Simulation summary

| formula | symmetry | method | result |
|---|---|---|---|
| Bi2F12Hg4Ta | P1, no. 1 | DFT-r2SCAN | theoretical band gap E_g 0.00 eV |
| Ba3Bi2S4Te2 | R-3m, no. 166 | r²SCAN+rVV10 | ratio of bulk modulus to shear modulus 1.78; longitudinal wave velocity 3.36 km s⁻¹; transverse elastic wave velocity v_t 1.90 km s⁻¹; average sound speed v_avg 2.12 km s⁻¹; Debye temperature T_D 198 K; lower limit of lattice thermal conductivity 0.39 W/(m·K) |